Formula & Symmetry & Method & Result \\
\hline
ordered Al$_{0.5}$In$_{0.5}$N & Cmmm, orthorhombic & DFT-PBEsol & conventional cell volume 213.8 Å³; number of atoms in the cell 16 \\
Ca2HfTiO6 & I4/m & DFT-HSE06 & conventional cell volume 239.5 Å³; number of formula units Z 2; volume per atom 11.98 Å³ \\
ordered Mg$_{0.4}$Hg$_{0.6}$S$_{0.8}$Se$_{0.2}$ & Imm2, orthorhombic & PET-OMAD-S (machine-learned potential) & conventional cell volume (20 atoms) 495.7 Å³; volume per atom 24.79 Å³ \\
SnTaS2Se2 & P3m1 & rev-vdW-DF2 & conventional cell volume 134.4 Å³; number of formula units Z 1 \\
LiGaF$_{4}$ & P2$_{1}$/c, monoclinic & DFT-r2SCAN & conventional cell volume 125.4 Å³; number of formula units Z 2; volume per atom 10.45 Å³ \\
3R-ZrCl$_{2}$ & - & DFT-PBEsol & conventional cell volume (hexagonal axes, 9 atoms) 202.1 Å³; volume per atom 22.46 Å³ \\
Pb3Bi2Po2S4 & R-3m & r2SCAN+rVV10 & conventional cell volume (hexagonal axes) 965.2 Å³; number of atoms in the cell 33 \\
β-Ti & - & DFT-PBEsol & conventional cell volume 33.08 Å³; number of atoms in the cell 2; volume per atom 16.54 Å³ \\
LaCeB$_{4}$C$_{4}$ & P4/m, tetragonal & DFT-PBE & conventional cell volume 112.4 Å³; number of formula units Z 1 \\
LiCo2Si & Fm-3m & MACE-MPA-0 (machine-learned potential) & conventional cell volume 164.5 Å³; number of formula units Z 4 \\
C15 HfZn$_{2}$ & Fd$\bar{3}$m, cubic & MACE-MPA-0 (machine-learned potential) & conventional cell volume (24 atoms) 394.3 Å³; volume per atom 16.43 Å³ \\
NiAg$_{7}$ & Cmmm, orthorhombic & PET-OMat-S (machine-learned potential) & conventional cell volume (16 atoms) 270.1 Å³; volume per atom 16.88 Å³ \\
HgICl$_{2}$ & P$\bar{1}$, triclinic & r2SCAN+rVV10 & conventional cell volume 286.4 Å³; number of formula units Z 2; volume per atom 35.80 Å³ \\
CoAsS & P2$_{1}$3, cubic & DFT-PBEsol & conventional cell volume 166.2 Å³; number of atoms in the cell 12 \\
NbV$_{3}$O$_{8}$ & C2/m, monoclinic & DFT-PBEsol & conventional cell volume 245.0 Å³; number of atoms in the cell 24 \\
Rb2TeF4Br2 & I4/mmm & HSE12 & conventional cell volume (18 atoms) 510.8 Å³ \\